[r2SCAN] Mn3CoFe6Ni6 (I4mm), +1.5% axial strain in the [001] direction: near-Fermi-level density of states (DOS, window half-width ≈ 0.4 eV) = 0.657 states/eV per atom, spin polarisation in the vicinity of the Fermi level = -48.91 %, largest atomic spin magnetic moment = 3.611 Bohr magnetons, E_strain = 1.314 meV/atom, uniaxial stress σ (positive in tension) = 2.535 GPa
[r2SCAN+SOC] Cu2ZrSTe2 (C2/m): electron effective mass m* = 1.11 m₀
[r2SCAN] Ta5WCrC5 (P4/nmm): net magnetization = 0.00 Bohr magnetons per atom
[r2SCAN] Tl4MnSnF12 (R-3m): largest atomic spin magnetic moment = 2.771 Bohr magnetons